1. YMgIn in P-62m, hexagonal: r²SCAN highest phonon energy 35 meV
2. PrSF in P4/nmm, at 300 K: r²SCAN lattice thermal conductivity (a) 5.8 W/(m K), lattice thermal conductivity (b) 5.8 W/(m K), lattice thermal conductivity (c) 5.1 W/(m K)
3. CsAgPuCl5 in C2/c, monoclinic: r²SCAN+rVV10 mean electron mass 23.00 m_e
4. CoTiNi2N in P4/mmm: GGA-PBEsol (remark: doubtful) density of states within about 0.4 eV of the Fermi level 1.256 states/eV per atom, spin polarisation near the Fermi level -21.95 %, shear modulus (Hill average) 38.53 GPa, Young's modulus (Hill average) 109.5 GPa, elastic constant C11 340.6 GPa, elastic constant C12 151.5 GPa
5. ordered Na1.5Li0.5ThTe3 in C2/m, monoclinic: r²SCAN+rVV10 electron density of states mass 1.0 m_e, effective density of conduction states at 300 K 2.7e+19 per cm³, distance to the next conduction band 0.24 eV, hole mass 1.3 m_e, hole density of states mass 1.9 m_e, effective density of valence states at 300 K 6.7e+19 per cm³
6. HfSeH2 in R3m, rhombohedral, -2.25% biaxial strain in the (0001) plane, other dimensions held: BLYP lowest optical phonon at the zone centre (negative if imaginary) 163.5 cm⁻¹
7. SbBO3 in Cc, monoclinic: HSE computed band gap 4.8 eV
8. Zr2Pd2Ag in P4/mbm, tetragonal: r²SCAN absorption of a small sphere in water (400 to 700 nm) 16 μm²/μm³, absorption of a small sphere in water (700 to 1350 nm) 6.7 μm²/μm³
9. In12Ga2Sn5 in C2/m: r²SCAN field gradient Vzz (Ga) 3.20 ×10²¹ V/m², field gradient's asymmetry (Ga) 0.52, quadrupole coupling size (Ga) 13.2 MHz, highest NQR line (Ga) 6.89 MHz
10. β-NaGaO2, F on the O site (F_O), site 4a at 0.04 0.59 0.36: r²SCAN with HSE06 band edges unpaired electrons (charge +1) 0.00, unpaired electrons (charge 0) 1, unpaired electrons (charge -1) 0.00
11. ScSiSe3 in R-3, rhombohedral, 2D slab, 2 layers: HSE12 surface ionization energy 7.0 eV
12. Mn2Rh3Ge in P-3m1, trigonal, at 6 GPa: HSE volume 14 Å³/atom
13. Ti3Pd3Au2 in P4/mmm: r²SCAN states at the Fermi level 0.71 per eV per atom
14. Rb2GdF5 in Pnma, orthorhombic: r²SCAN magnetisation 0.56 T
15. Hf3PdAl3 in Cmcm, orthorhombic: r²SCAN width of hyperbolic range 0.00 eV, mean interband ε2 from 800 to 2500 nm 32
16. YSc2In3 in P4/mmm, tetragonal: r²SCAN volume 24 Å³/atom